Calculations on C₄H₈Cl₃MoO₂ (P-1) with r²SCAN+rVV10 yield an elastic constant (C45) of -0.7 GPa, an elastic constant (C46) of 1.0 GPa and an elastic constant (C56) of 1.2 GPa.

With r²SCAN with HSE06 band edges, we obtain for Sb(Ge) in Ca₃Ge₄ (P6₃/m) (site 12i at 0.09 0.35 0.1) a transition level above valence band (+1/0) of 0.69 eV and a transition level below conduction band (+1/0) of 0.01 eV.